intermetallic Sc₆FeRh₅ in Immm
functional: r2SCAN
volume of the unit cell (Z = 2): 391.2 Å³